Computed values

crystal, symmetry, case, method, remark, result
BeCd2ZnS4, R3m, +1.2% uniaxial strain along [11-20], GGA-PBEsol, -, elastic strain energy 0.564 meV/atom; applied uniaxial stress (σ > 0 for tension) 0.731 GPa
CaSr2Br6, C2/m, -1.5% uniaxial deformation along [001], rev-vdW-DF2, -, elastic strain energy 0.789 meV/atom; applied uniaxial stress (σ > 0 for tension) -0.496 GPa
3R-molybdenum(IV) sulfide, R3m, +1.5% uniaxial deformation along [11-20], GFN1-xTB (tight binding), doubtful: it relaxed to a cell whose proportions differ from the given one's by over 8%, elastic strain energy 1.626 meV/atom; applied uniaxial stress (σ > 0 for tension) 1.929 GPa
ordered Mg0.25Zn0.75Se0.75Te0.25, P3m1, "+1% biaxial strain in (11-20), no Poisson relaxation", GGA-PBEsol, -, elastic strain energy 1.943 meV/atom; ⟨σ∥⟩ (tension positive) 1.236 GPa
zinc-blende InSb, F-43m, +3% biaxial strain in the (111) plane, vdW-DF3-opt1, -, elastic strain energy 14.82 meV/atom; ⟨σ∥⟩ (tension positive) 2.256 GPa
TiSi3C4, Amm2, under biaxial strain of -2% in the (001) plane, GGA-PBEsol, -, elastic strain energy 9.552 meV/atom; ⟨σ∥⟩ (tension positive) -7.068 GPa
Ag7Cu, R-3m, -1% biaxial strain in the (0001) plane, GGA-PBEsol, doubtful, elastic strain energy 2.203 meV/atom
1T-hafnium(IV) selenide, -, -1.5% uniaxial deformation along [0001], rev-vdW-DF2, -, elastic strain energy 0.820 meV/atom; applied uniaxial stress (σ > 0 for tension) -0.662 GPa
Al2Ga2N3As, P3m1, under biaxial strain of +2% in the (0001) plane, PET-MAD-S 1.6 (machine-learned potential), -, elastic strain energy 8.281 meV/atom; ⟨σ∥⟩ (tension positive) 4.943 GPa
ordered Sr0.5Ca0.5HfN2, P4mm, under biaxial strain of -0.8% in the (001) plane, r2SCAN+D3(BJ), -, elastic strain energy 1.421 meV/atom; ⟨σ∥⟩ (tension positive) -1.786 GPa
wurtzite indium(III) arsenide, P6_3mc, under biaxial strain of -3% in the (0001) plane, GGA-PBEsol, -, elastic strain energy 19.66 meV/atom; ⟨σ∥⟩ (tension positive) -3.847 GPa
CaPdF6, Fm-3m, "+3% biaxial strain in the (111) plane, other dimensions held", r²SCAN, -, elastic strain energy 11.71 meV/atom; ⟨σ∥⟩ (tension positive) 3.273 GPa
GeBi2Te4, R-3m, +1.5% uniaxial deformation along [1-100], rVV10, -, elastic strain energy 1.181 meV/atom; applied uniaxial stress (σ > 0 for tension) 0.753 GPa
In5AlGa2PAs7, Pm, -4.5% biaxial strain in the (100) plane, r²SCAN, -, elastic strain energy 44.41 meV/atom; ⟨σ∥⟩ (tension positive) -6.167 GPa
Ni2Pd2CoMn, P2/m, "+1.5% strain along [010], no Poisson relaxation", PET-OMat-S (machine-learned potential), -, elastic strain energy 2.216 meV/atom; applied uniaxial stress (σ > 0 for tension) 3.581 GPa
NiCu2SiO4, P2/m, -0.8% uniaxial deformation along [001], MACE-MPA-0 (machine-learned potential), -, elastic strain energy 0.580 meV/atom; applied uniaxial stress (σ > 0 for tension) -2.203 GPa